Simulation summary

When Tl2ReBr2Cl4 in I4/mmm is calculated with r2SCAN+rVV10, the separation of the two highest valence bands in the VBM spin channel is 0.04 eV.
We ran r2SCAN+rVV10 on Tl3CrSe3 in P21/m and found that its separation of the two highest valence bands in the VBM spin channel is 0.31 eV.
When Rb2MnSe2 in Ibam is calculated with r2SCAN+rVV10, the separation of the two highest valence bands in the VBM spin channel is 0.02 eV.
When Na₂O₃Ru in C2/m is calculated with r2SCAN, the separation of the two highest valence bands in the VBM spin channel is 0.12 eV.
We ran r2SCAN on AgAuF₆H in P1 and found that its separation of the two highest valence bands in the VBM spin channel is 0.08 eV.
We ran r2SCAN+rVV10 on CsCuGd₂S₄ in Cmcm and found that its separation of the two highest valence bands in the VBM spin channel is 0.00 eV.
When Tl2RuOF5 in I4mm is calculated with r2SCAN, the separation of the two highest valence bands in the VBM spin channel is 0.04 eV.
When MoO₆TaTi in P3̄1c is calculated with r2SCAN+U, the separation of the two highest valence bands in the VBM spin channel is 0.10 eV.
When Cl₅CoGd₄ in C2/m is calculated with r2SCAN+rVV10, the separation of the two highest valence bands in the VBM spin channel is 0.39 eV.
When Cr₂Li₃NpS₆ in C2/m is calculated with r2SCAN, the separation of the two highest valence bands in the VBM spin channel is 0.17 eV.
We ran r2SCAN+rVV10 on In₄MnSe₈Zn in P4̄ and found that its separation of the two highest valence bands in the VBM spin channel is 0.01 eV.
When Cs₂Li₂NpSe₄ in C2/m is calculated with r2SCAN+rVV10, the separation of the two highest valence bands in the VBM spin channel is 0.02 eV.
We ran r2SCAN on AgMg₂O₆W in P2₁/c and found that its separation of the two highest valence bands in the VBM spin channel is 0.00 eV.
We ran r2SCAN+U on Na2TiO2F in C2/m and found that its separation of the two highest valence bands in the VBM spin channel is 0.01 eV.
When Ba2PuO5 in C2/c is calculated with r2SCAN, the separation of the two highest valence bands in the VBM spin channel is 0.10 eV.
When Br₄CoCs in I4₁22 is calculated with r2SCAN+U+rVV10, the separation of the two highest valence bands in the VBM spin channel is 0.03 eV.
When Rb2GaCrF6 in Fm-3m is calculated with r2SCAN+U, the separation of the two highest valence bands in the VBM spin channel is 0.40 eV.
When Ag2GeF7 in C2/c is calculated with r2SCAN, the separation of the two highest valence bands in the VBM spin channel is 0.22 eV.
When NaTlCo2Cl8 in P-1 is calculated with r2SCAN+U+rVV10, the separation of the two highest valence bands in the VBM spin channel is 0.04 eV.
When CsCdVBr6 in C2 is calculated with r2SCAN+U+rVV10, the separation of the two highest valence bands in the VBM spin channel is 0.04 eV.
When Li₃Mg₂NpS₆ in C2/m is calculated with r2SCAN, the separation of the two highest valence bands in the VBM spin channel is 0.13 eV.
When Cs₂O₉V₄ in P4₂/m is calculated with r2SCAN+U, the separation of the two highest valence bands in the VBM spin channel is 0.00 eV.
We ran r2SCAN+rVV10 on Pu₂Rb₃ScTe₆ in C2/m and found that its separation of the two highest valence bands in the VBM spin channel is 0.17 eV.
When BaAgCmTe3 in Cmcm is calculated with r2SCAN+rVV10, the separation of the two highest valence bands in the VBM spin channel is 0.00 eV.
When GaMoO₆Sb in P4₂nm is calculated with r2SCAN, the separation of the two highest valence bands in the VBM spin channel is 0.00 eV.
When F₁₀Mn₃Rb₄ in I4/mmm is calculated with r2SCAN+U, the separation of the two highest valence bands in the VBM spin channel is 0.00 eV.